Within r2SCAN+U, TlNiP3O9 (R3) is found to have a magnetisation of 0.11 T.
Co3Fe2Si (P-3m1) was studied in hybrid DFT (HSE06), where its energy of formation equals -0.51 eV/atom.
IrLi3O4 (Cmmm) was studied in DFT (r2SCAN) (remark: not the ground state), where its energy of formation equals -1.65 eV/atom.
L12 MnNi3 was studied in r2SCAN with spin–orbit coupling, where its spin magnetisation equals 1.46 T. As measured, it has a saturation magnetisation of 1.11 T (Cu3Au type, ordered, annealed near 400 C, low temperature, approximate).
AuPd3Ti (P-1) was studied in DFT (r2SCAN), where its energy of formation equals -0.47 eV/atom.
Within r2SCAN+rVV10, amorphous tin gallium zinc oxide (Ga/(Sn+Ga+Zn) = 0.22, Zn/(Sn+Ga+Zn) = 0.15) (remark: a learned potential made the glass; this method failed its lab check; its conductivities tend to be low) is found to have a Allen-Feldman thermal conductivity (100 K) of 0.444 W/(m K), a Allen-Feldman thermal conductivity (150 K) of 0.597 W/(m K), a Allen-Feldman thermal conductivity (200 K) of 0.704 W/(m K), a Allen-Feldman thermal conductivity (250 K) of 0.778 W/(m K), a Allen-Feldman thermal conductivity (400 K) of 0.895 W/(m K) and a Allen-Feldman thermal conductivity (500 K) of 0.931 W/(m K).
Cu2In2Pd5 (Cmcm) (spin-orbit: if heavy) was studied in DFT (r2SCAN), where its phonon-limited resistivity at 300 K along the best direction in r2SCAN, with any correction for spin-orbit coupling equals 3.45 μΩ cm, its ratio of the highest to the lowest resistivity by direction in r2SCAN, with any correction for spin-orbit coupling equals 1.38, its phonon-limited resistivity at 77 K by Ziman's formula in r2SCAN, with any correction for spin-orbit coupling equals 0.76 μΩ cm, its rise of the phonon-limited resistivity with temperature at 300 K in r2SCAN, with any correction for spin-orbit coupling equals 0.351 % per K, its Drude lifetime of the electrons at 300 K equals 31.9 fs and its plasma energy in r2SCAN equals 6.08 eV.
Within DFT (r2SCAN), CoGa4Rh5 (P4/mmm) is found to have a resistivity times mean free path along worst axis of 43.5 ×10⁻¹⁶ Ω m².